{"compound": "Mn₂CoAl", "space_group": "P4mm", "method": "PBEsol+DMFT", "largest long-lived d-shell local moment in the paramagnetic state [μB]": 3.389, "instantaneous d-shell moment (maximum over sites) [μB]": 3.586}
{"compound": "Hf5VSb2", "space_group": "I4/mcm", "method": "r²SCAN", "minimum Hf–V interatomic distance [Å]": 2.77, "d_NN(Hf–Hf) [Å]": 2.78, "minimum Hf–Sb interatomic distance [Å]": 2.88}
{"compound": "ZnAsF₅", "space_group": "C2/c", "method": "r²SCAN", "specific heat at constant volume at 298 K [J/(g K)]": 0.633}
{"compound": "Li3AgY4Se8", "space_group": "P-3m1", "method": "GGA-PBEsol", "elastic modulus C13 [GPa]": 20.85, "elastic modulus C33 [GPa]": 90.11, "elastic modulus C44 [GPa]": 19.13, "isotropic Poisson ratio (VRH)": 0.270, "isotropic aggregate V_P [km s⁻¹]": 4.068, "shear sound speed (polycrystalline) [km s⁻¹]": 2.285}
{"compound": "LaLu₂NO₂", "space_group": "P-3m1", "method": "DFT-LDA", "formation enthalpy [eV/atom]": -2.96}
{"compound": "ScZn₁₂/6H-SiC(000-1) interface", "method": "r²SCAN with HSE06 band edges", "remark": "this method failed its lab check", "electron injection barrier [eV]": 2.37, "hole injection barrier [eV]": 0.54}
{"compound": "ordered Si₀.₅Ge₀.₂₅Sn₀.₂₅", "space_group": "P3m1", "system": "under an applied pressure of 0.5 GPa", "method": "r²SCAN", "DOS within ~0.2 eV of E_F [states/eV per atom]": 0.076}
{"compound": "BaYCuCoO₅", "space_group": "P4mm", "method": "r²SCAN+U", "V/N [Å^3/atom]": 12.7}